Q: What does DFT (r2SCAN) give for the Au-In compound Au$_{2}$In$_{3}$ (P6$_{3}$/mmc) (remark: metallic, and in good metals electrons carry most of the heat)?
A: The B/G is 3.84, the longitudinal sound velocity is 3.13 km/s, the v$_{t}$ is 1.38 km/s, the average acoustic velocity is 1.55 km/s, the Debye temperature T$_{D}$ is 162 K and the minimum phonon thermal conductivity is 0.40 W m⁻¹ K⁻¹.

Task: estimate the PBE0 result for a substitutional Sn impurity at the Hf site next to a substitutional Ta impurity at the Hf site (SnHf–TaHf) in monoclinic hafnium dioxide (P2$_{1}$/c) (remark: some electrons of Sn_Hf–Ta_Hf(-3) may be the host's own).
Answer: pairing energy for Sn$_{Hf}^{2-}$ + Ta$_{Hf}^{-}$ ⇌ (Sn$_{Hf}$-Ta$_{Hf}$)$^{3-}$ (positive means attraction) -0.21 eV

Task: estimate the DFT (r2SCAN) result for La$_{8}$Ga$_{2}$Si (lanthanum gallium silicide) (C2/m).
Answer: plasma energy 2.16 eV, rms Fermi velocity ⟨v_F²⟩^(1/2) 2.43 ×10⁵ m/s, figure of merit ρ$_{0λ}$ 27.9 ×10⁻¹⁶ Ω m², smallest principal plasma frequency 2.03 eV, ω$_{p}$,max 2.37 eV and resistivity–mean free path product along the best axis 25.2 ×10⁻¹⁶ Ω m²

Q: What does DFT (r2SCAN) give for Ti2Ta4W (P-1)?
A: The density of states at the Fermi energy including spin-orbit interaction is 1.13 per eV per atom and the atomization energy per atom with SOC is 6.69 eV atom⁻¹.